DFT results

DFT-r2SCAN run on Ta2Pt9Cu (space group P4/mmm) finished: real dielectric function ε_1(633 nm) = 9.6, optical dielectric constant (imaginary part, 633 nm) = 33
r²SCAN+rVV10 run on PtPS (space group Pbcn, #60) finished: E_f = -0.61 eV atom⁻¹
DFT-HSE06 run on amorphous O0.6Sr0.2Ti0.2, germanium incorporated on the titanium site (Ge_Ti) (remark: this method missed its lab check; a learned potential made the glass; only 3 of 6 sites gave a value) finished: σ of the vertical level E − E_V over sites, q = +1 → 0 = 0.16 eV
HSE06 with spin-orbit coupling, on the junction's k-mesh run on Mg3Ga2Sb2TeSe2 (space group Imm2, #44), donors: 5, acceptors: 5, bias: 0.3 finished: calculated bandgap of the junction crystal including SOC = 1.63 eV
vdW-DF2 run on delafossite PdCoO2 finished: lowest q = 0 optical phonon frequency ν_opt (minus sign if imaginary) = 146.8 cm^-1
r²SCAN shifted to the HSE06 gap run on K5AmO5 (space group C2/m, #12) finished: index of refraction along b at a wavelength of 589 nm = 1.81, n(589 nm) at 13° from the a axis = 1.83, n (λ = 589 nm, E at 33° to c) = 1.85
r²SCAN+U run on ScMoF6 (space group Fm-3m) finished: atomic volume = 16.9 Å³ per atom
r²SCAN+rVV10 run on Tl2HfSe3 (space group P21/m) finished: ratio of bulk modulus to shear modulus = 1.93, compressional wave velocity = 2.68 km s⁻¹, transverse speed of sound = 1.48 km s⁻¹, Debye sound velocity v_D = 1.65 km s⁻¹, θ_D = 163 K, minimum lattice contribution to the thermal conductivity = 0.34 W/(m·K)